Calculated properties

La12Co6Ge [Im-3]
functional: DFT (r2SCAN)
nearest neighbours (Co–Co): 2.27 Å
nearest neighbours (La–Co): 2.79 Å
nearest neighbours (La–Ge): 3.66 Å

Ca2ZnN2(001)/CsPbF3(100) heterointerface
functional: r²SCAN+rVV10 with HSE06 band edges
valence offset (film less substrate): 1.10 eV
conduction offset (film less substrate): -0.0632 eV